Computed values

La2Mn2CSi2 (C2/m)
functional: GGA-PBEsol
average Si-site bond length (3 nearest neighbors): 2.306 Å